Calculated properties

r2SCAN with hybrid band edges run on Al0.7Mg0.3O1.35 deposited on ML WSe2 (remark: a learned potential made the glass; this method failed its lab check) finished: CBO (insulator relative to the semiconductor) = 1.828 eV, VBO (semiconductor relative to the insulator) = 3.365 eV
r2SCAN with HSE06 band edges run on La2Sb/ZnO(10-10) (remark: this method failed its lab check) finished: n-SBH = -0.30 eV, p-SBH = 2.80 eV
r2SCAN+rVV10 with HSE06 band edges run on monolayer HfSe2 on PtTe (remark: this method failed a lab check: a barrier's change between two contacts, against spectra) finished: n-SBH = 0.265 eV, p-SBH = 0.871 eV
r2SCAN+rVV10 with HSE06 band edges run on Rh(111) on a MgF2(101) substrate finished: n-SBH = 3.85 eV
r2SCAN+rVV10 with HSE06 band edges run on Fm-3m Rh(100)/C2/m Ca3V2O8(100) interface (remark: this method failed a lab check: a barrier's change between two metals on one substrate) finished: n-SBH = 1.10 eV, p-SBH = 3.90 eV